Computed values

According to HSE06+SOC, an indium arsenide/Al0.25In0.75As heterostructure on InAs(001) has a conduction band offset of Al0.25In0.75As with respect to InAs of 0.315 eV, a valence band offset of InAs with respect to Al0.25In0.75As of 0.0594 eV, a calculated bandgap of InAs of 0.300 eV and a calculated bandgap of Al0.25In0.75As of 0.674 eV.